Calculated properties

InZnTi4O2 [P-6m2, #187], +1.2% biaxial strain parallel to (10-10) / PET-OMAD-S (machine-learned potential) / lowest optical phonon at the zone centre (negative if imaginary): 71.71 cm⁻¹
Cs2PtCl2Br2 [Pmm2], -3% biaxial strain in the (001) plane / HISS / lowest optical phonon at the zone centre (negative if imaginary): 49.62 cm⁻¹
BiAg4K2As [Pmm2, #25] / HSE06 hybrid DFT / lowest optical phonon at the zone centre (negative if imaginary): 41.50 cm⁻¹
SnInCu2Pd2 [I4mm, #107] / DFT (PBEsol) / lowest optical phonon at the zone centre (negative if imaginary): 74.94 cm⁻¹